Simulation summary

indium magnesium tin aluminum oxide glass (Mg/(In+Mg+Sn+Al) = 0.28, Sn/(In+Mg+Sn+Al) = 0.17, Al/(In+Mg+Sn+Al) = 0.06) | r²SCAN with HSE06's shift (remark: a learned potential made the glass) | calculated Tauc gap: 2.603 eV | refractive index n at λ = 633 nm: 1.983
tantalum lanthanum hafnium bismuth oxide glass (La/(Ta+La+Hf+Bi) = 0.17, Hf/(Ta+La+Hf+Bi) = 0.1, Bi/(Ta+La+Hf+Bi) = 0.08) | r²SCAN with HSE06's shift (remark: a learned potential made the glass) | calculated Tauc gap: 4.650 eV | refractive index n at λ = 633 nm: 2.111
boron germanium titanium oxide glass (Ge/(B+Ge+Ti) = 0.2, Ti/(B+Ge+Ti) = 0.18) | r²SCAN with HSE06's shift (remark: a learned potential made the glass) | calculated Tauc gap: 4.914 eV | refractive index n at λ = 633 nm: 1.656
tantalum titanium oxide glass (Ti/(Ta+Ti) = 0.41) | r²SCAN with HSE06's shift (remark: a learned potential made the glass) | calculated Tauc gap: 4.29 eV | refractive index n at λ = 633 nm: 2.224
amorphous Mg39Al35Si26 oxide | r²SCAN with HSE06's shift (remark: a learned potential made the glass) | calculated Tauc gap: 5.592 eV | refractive index n at λ = 633 nm: 1.620
amorphous Sb19As11Te70 | r²SCAN with HSE06's shift (remark: a learned potential made the glass; this method failed a lab check: Tauc gap, between like materials) | calculated Tauc gap: 0.630 eV
tantalum aluminum oxide glass (Ta0.76Al0.24O2.26) | r²SCAN with HSE06's shift (remark: a learned potential made the glass) | calculated Tauc gap: 4.746 eV | refractive index n at λ = 633 nm: 2.007
amorphous Sb43Ge25Te32 | r²SCAN with HSE06's shift (remark: a learned potential made the glass; this method failed a lab check: Tauc gap, between like materials) | calculated Tauc gap: 0.232 eV
amorphous Ti90Ge10 oxide | r²SCAN with HSE06's shift (remark: a learned potential made the glass) | calculated Tauc gap: 3.969 eV | refractive index n at λ = 633 nm: 2.382
tantalum lanthanum aluminum tellurium oxide glass (Ta/(Ta+La+Al+Te) = 0.21, La/(Ta+La+Al+Te) = 0.19, Al/(Ta+La+Al+Te) = 0.07) | r²SCAN with HSE06's shift (remark: a learned potential made the glass) | calculated Tauc gap: 3.899 eV | refractive index n at λ = 633 nm: 2.045
amorphous Al85Sc9Zr6 oxide | r²SCAN with HSE06's shift (remark: a learned potential made the glass) | calculated Tauc gap: 5.862 eV | refractive index n at λ = 633 nm: 1.755
Se-Ge-Ga-Te glass (31 at.% Ge, 11 at.% Ga and 10 at.% Te, balance Se) | r²SCAN with HSE06's shift (remark: a learned potential made the glass; this method failed a lab check: Tauc gap, between like materials) | calculated Tauc gap: 1.134 eV
ZrHfON glass (18.8 at.% Zr, 18.1 at.% Hf, 41.6 at.% O and 21.5 at.% N) | r²SCAN with HSE06's shift (remark: a learned potential made the glass) | calculated Tauc gap: 3.380 eV | refractive index n at λ = 633 nm: 2.448
silicon aluminum calcium oxide glass (Al/(Si+Al+Ca) = 0.23, Ca/(Si+Al+Ca) = 0.09) | r²SCAN with HSE06's shift (remark: a learned potential made the glass) | calculated Tauc gap: 6.864 eV | refractive index n at λ = 633 nm: 1.540
Te-Se-Ge glass (37 at.% Se and 25 at.% Ge, balance Te) | r²SCAN with HSE06's shift (remark: a learned potential made the glass; this method failed a lab check: Tauc gap, between like materials) | calculated Tauc gap: 0.984 eV
yttrium zirconium lanthanum oxide glass (Zr/(Y+Zr+La) = 0.23, La/(Y+Zr+La) = 0.15) | r²SCAN with HSE06's shift (remark: a learned potential made the glass) | calculated Tauc gap: 5.251 eV | refractive index n at λ = 633 nm: 2.032
zirconium aluminum hafnium yttrium oxide glass (Al/(Zr+Al+Hf+Y) = 0.25, Hf/(Zr+Al+Hf+Y) = 0.25, Y/(Zr+Al+Hf+Y) = 0.11) | r²SCAN with HSE06's shift (remark: a learned potential made the glass) | calculated Tauc gap: 5.169 eV | refractive index n at λ = 633 nm: 2.068
amorphous Si59B29Al7Ba5 oxide | r²SCAN with HSE06's shift (remark: a learned potential made the glass) | calculated Tauc gap: 7.404 eV | refractive index n at λ = 633 nm: 1.493
SiAlSrON glass (27.8 at.% Si, 11.6 at.% Al, 2.1 at.% Sr, 25.8 at.% O and 32.8 at.% N) | r²SCAN with HSE06's shift (remark: a learned potential made the glass) | calculated Tauc gap: 4.939 eV | refractive index n at λ = 633 nm: 1.848
amorphous Si55Al45 oxide | r²SCAN with HSE06's shift (remark: a learned potential made the glass) | calculated Tauc gap: 6.378 eV | refractive index n at λ = 633 nm: 1.546
amorphous As23Ga17Se60 | r²SCAN with HSE06's shift (remark: a learned potential made the glass; this method failed a lab check: Tauc gap, between like materials) | calculated Tauc gap: 1.499 eV
Te-Ge-As glass (36 at.% Ge and 25 at.% As, balance Te) | r²SCAN with HSE06's shift (remark: a learned potential made the glass; this method failed a lab check: Tauc gap, between like materials) | calculated Tauc gap: 0.509 eV
hafnium aluminum niobium oxide glass (Hf0.76Al0.19Nb0.05O1.93) | r²SCAN with HSE06's shift (remark: a learned potential made the glass) | calculated Tauc gap: 4.814 eV | refractive index n at λ = 633 nm: 2.060